Calculated properties

| Crystal | Space group | Case | Theory | Unpaired-electron count n<sub>unp</sub> at a net charge of +1 | Unpaired-electron count n<sub>unp</sub> at a net charge of 0 | Unpaired-electron count n<sub>unp</sub> at a net charge of -1 |
|---|---|---|---|---|---|---|
| Ga<sub>7</sub>Se<sub>10</sub> | #155 | N<sub>Se</sub>, site 18f at 0.06 0.86 0.13 | r2SCAN+rVV10 with HSE06 band edges | 0.00 | 1 | 0.00 |